Calculated properties

glassy Si$_{0.55}$Ta$_{0.25}$Sc$_{0.2}$O$_{1.26}$N$_{0.51}$ was studied in DFT (r2SCAN) (remark: a learned potential made the glass), where its theoretical band gap including tail states equals 2.518 eV. Within DFT (r2SCAN), Y$_{2}$Pd$_{2}$Sn [P4/mbm] is found to have a shortest Pd–Pd distance of 2.75 Å, a shortest Y–Pd distance of 2.84 Å and a shortest Pd–Sn distance of 3.02 Å. Li2VF4 [Imma] was studied in r2SCAN+U, where its m$_{e}$* along b equals 0.65 m_0, its electron effective mass along the a axis equals 0.69 m_0 and its effective electron mass in the c direction equals 0.81 m_0. Mg incorporated on the In sublattice ($\mathrm{Mg_{In}}$) in InNbO$_{4}$ [P2/c] was studied in r2SCAN with HSE06 band edges, where its donor level (0/1+) above E$_{v}$ equals 0.91 eV, its donor level (0/1+) below E$_{c}$ equals 3.89 eV, its acceptor level (1-/0) above E$_{v}$ equals 0.93 eV and its acceptor level (1-/0) below E$_{c}$ equals 3.88 eV. glassy ZnO-Ga$_{2}$O$_{3}$-SnO$_{2}$-In$_{2}$O$_{3}$ (16.1 mol% SnO$_{2}$, 8.6 mol% Ga$_{2}$O$_{3}$ and 6.3 mol% In$_{2}$O$_{3}$, balance ZnO) was studied in r2SCAN+rVV10 (remark: a learned potential made the glass; this method failed its lab check; its conductivities tend to be low), where its AF thermal conductivity at 300 K equals 0.821 W/(m K) and its α(300 K) equals 0.305 mm²/s. Rb2Pt3Te4 [Fmmm] was studied in r2SCAN+rVV10, where its distance to the convex hull equals 32 meV atom⁻¹, its cohesive energy equals 4.00 eV per atom, its ρ equals 7.55 g/cc and its formation energy per atom including spin-orbit coupling equals -0.628 eV per atom. Within r2SCAN+rVV10, FrH$_{2}$ [C2/m] is found to have an energy separation between the two highest valence bands of 0.04 eV. Within r2SCAN and r2SCAN+rVV10, Ba3SmInS6 [R-3c] is found to have an ω$_{LO}$,max of 305 cm^-1. Electrons in Sr3SiO [Pnma] was studied in r2SCAN+SOC (remark: The undoped crystal's own electrons and holes change the coefficient by 10 μV/K or more up to 10¹⁸ per cm³ at 600 K and up to 10¹⁹ at 900 K, and the second set's often at heavier doping and lower temperature too. Those values hang on the gap, and on giving electrons and holes the same relaxation time. r2SCAN usually makes a gap too narrow. HSE06 gives these bands a gap of 0.71 eV), where its maximum S²σ/τ at 300 K equals 4.4 ×10¹⁰ W/(m K² s), its maximum S²σ/τ at 600 K equals 13 ×10¹⁰ W/(m K² s) and its maximum S²σ/τ at 900 K equals 22 ×10¹⁰ W/(m K² s). Within DFT (r2SCAN), SrFeNiAs$_{2}$ [I-4m2] is found to have a mean Bader charge on strontium atoms of 1.44 e, a mean Bader charge on iron atoms of 0.50 e, a mean Bader charge on nickel atoms of -0.03 e and a mean Bader charge on arsenic atoms of -0.95 e. YMg$_{3}$Pd [P2$_{1}$/m] was studied in DFT (r2SCAN), where its compression modulus equals 54 GPa. Ba$_{3}$SrRe$_{2}$O$_{9}$ [P6$_{3}$/m] was studied in r2SCAN shifted to the HSE06 gap, where its theoretical optical absorption onset relative to E$_{g}$ equals 0.06 eV, its lowest photon energy with direct absorption coefficient α$_{dir}$ ≥ 10 μm⁻¹ equals 1.44 eV and its ideal solar cell efficiency η (thickness L = 0.5 μm, direct absorption) equals 28.7 %. Within DFT (r2SCAN), Sr$_{6}$Rh$_{2}$Ag [P-31m] is found to have an electronic DOS at the Fermi energy of 0.60 per eV per atom. ordered Cs$_{1.5}$K$_{0.5}$InCl$_{3}$ [C2/m] was studied in r2SCAN+rVV10, where its distance to the convex hull equals 98 meV atom⁻¹, its cohesive energy equals 3.20 eV per atom and its ρ equals 3.39 g/cc. Within DFT-PBEsol, NiCu$_{2}$Sn$_{4}$ [C2/m] (+2% strain applied along the [001] axis) (remark: without LO-TO splitting) is found to have a highest Γ-point phonon frequency of 226 cm^-1. Mg(VO)$_{2}$(PO$_{4}$)$_{2}$ [C2/m] was studied in r2SCAN+U, where its band gap pressure coefficient equals -6.9 meV/GPa, its theoretical ∂E$_{g}$/∂(ln V) equals 0.39 eV, its theoretical a$_{V}$ (lowest direct gap) equals 0.27 eV, its fractional change in magnetic moment per fractional change in volume equals 0.17 and its bulk modulus under hydrostatic loading equals 55.9 GPa. InAlTe$_{3}$ [C2/m] was studied in r2SCAN+D3(BJ), where its minimum optical phonon frequency ω$_{min}$ at the Γ point (imaginary modes negative) equals 22.14 cm^-1. Ca2Mn(BO3)2 [P-1] was studied in r2SCAN+U, where its Mn 3d electron count per atom (filled states) equals 5.2, its mean energy of the filled manganese 3d states measured from the valence band edge equals -2.26 eV, its B 2p electron count per atom (filled states) equals 1.1, its mean energy of the filled boron 2p states measured from the valence band edge equals -5.77 eV, its O 2p electron count per atom (filled states) equals 5.1 and its mean energy of the filled oxygen 2p states measured from the valence band edge equals -4.03 eV. LaNi$_{2}$GeN [Cmcm] was studied in DFT (r2SCAN), where its unsigned quadrupole coupling constant (QCC) of Ni equals 8.27 MHz, its Ni NQR frequency ν$_{NQR}$ (highest line) equals 4.15 MHz, its germanium electric field gradient (V$_{zz}$) equals 2.23 ×10²¹ V/m², its asymmetry parameter of the electric field gradient at Ge equals 0.86, its unsigned quadrupole coupling constant (QCC) of Ge equals 10.6 MHz and its Ge NQR frequency ν$_{NQR}$ (highest line) equals 1.65 MHz. MnSi$_{4}$ [Im-3m] was studied in MACE-MPA-0 (machine-learned potential), where its ΔE$_{f}$ equals 0.08 eV per atom. Cd3Ga2Si2As4S4 [P-4] was studied in DFT (r2SCAN), where its total magnetic moment per atom equals 0.00 μB per atom. Within DFT (r2SCAN), SrCr2O7 [P42/nmc] is found to have a hole effective mass in the ab plane of 36 m_0 and a m$_{h}$* along c of 27 m_0. ordered CdSe$_{0.5}$S$_{0.5}$ [C2/m] was studied in rVV10 (remark: doubtful: it includes the strain energy of another functional's geometry), where its ΔE$_{f}$ equals -0.53 eV per atom. Within DFT (r2SCAN), a NaY$_{14}$Ga$_{3}$S$_{12}$(301) slab [Cm] is found to have a surface energy σ of 0.71 J m-2.